* TlAuSe (space group Imma): r2SCAN+rVV10 electric field gradient Vzz at Tl -15.3 ×10²¹ V/m², Tl-site field-gradient asymmetry parameter 0.61, electric field gradient Vzz at Se -23.1 ×10²¹ V/m², Se-site field-gradient asymmetry parameter 0.06
* TlI-type tin monosulfide, interstitial Ga atom: the study of a defect (r2SCAN+rVV10, against HSE06's band edges) defect formation energy E_f (EF at midgap, most favorable chemical potentials) 1.98 eV, midgap interstitial formation energy E_form relative to the elemental phase 1.33 eV